crystal; space group; functional; result
TaNiPt2; I4/mmm; DFT (r2SCAN); "logarithmic mean energy of the phonons that couple in r2SCAN 15.8 meV; product of λ and the phonons' mean square energy 55 meV²"
Ta2Tc5Ge2; P3m1; DFT (r2SCAN); "logarithmic mean energy of the phonons that couple in r2SCAN 21.1 meV; product of λ and the phonons' mean square energy in r2SCAN 137 meV²"